DFT results

When Ag1 Au1 Y2 (space group P4/mmm) is calculated with DFT (r2SCAN), the unit cell volume (Z = 1) is 93.68 Å³. We ran DFT (PBE) on S4 Si1 Sn1 (space group Fmm2) and found that its unit cell volume is 1433 Å³, its number of formula units Z is 8 and its volume per atom is 29.85 Å³. When D019 MoCo3 is calculated with PET-OMat-S (machine-learned potential), the unit cell volume (Z = 2) is 91.49 Å³. We ran DFT (r2SCAN) on MnCoNi3Pt4 (space group Cm) and found that its unit cell volume is 241.2 Å³ and its number of formula units Z is 2.